First-principles data

Nb2ZnGa5 (Cmmm, #65) was studied in LDA, where its formation energy per atom equals -0.3 eV per atom.
K2Hg2CdTe4 (C2/m, #12) was studied in r2SCAN+rVV10, where its formation energy per atom equals -0.6 eV per atom.
LiInTeSe (Cc, #9) was studied in r2SCAN+rVV10, where its calculated bandgap energy equals 1.9 eV.
Within r²SCAN, Ba6SrZr(BO3)6 (R-3, #148) is found to have a Raman shift Δν̃ of the most intense peak of 193 cm-1, a percentage of the total Raman spectral area in the strongest line of 13, a scattering efficiency of the most intense Raman band of 23 ×10⁻⁹ per cm per sr, a differential Raman cross section per unit volume summed over all lines of 170 ×10⁻⁹ per cm per sr and an average high-frequency dielectric constant ε_∞ of 3.16.